Simulation summary

Ca2LaRh (space group Cmcm)
functional: DFT-r2SCAN
Drude plasma frequency in the a direction: 1.8 eV
b-axis plasma energy: 1.9 eV
plasma frequency ωp along c: 1.5 eV